Simulation summary

Within r2SCAN, harmonic, at constant volume, Zr₂Sb (space group No. 139) is found to have a harmonic heat capacity at 298 K by r2SCAN of 71.4 J/(mol K).

MgZn₂S₃ (space group No. 36) was studied in r2SCAN, harmonic, at constant volume, where its harmonic heat capacity at 298 K by r2SCAN equals 133.8 J/(mol K).